Computed values

Within r²SCAN, Cu₃Pd₁₂Nb in P4/mmm, no. 123 is found to have a CIE L* of 84, a CIELAB a* of 2, a b* value of 6 and a C*_ab of 7.

Within r²SCAN, PdP₄ in P2₁/c, no. 14 is found to have a CIE L* of 66, a CIELAB a* of -1, a b* value of -6 and a C*_ab of 6.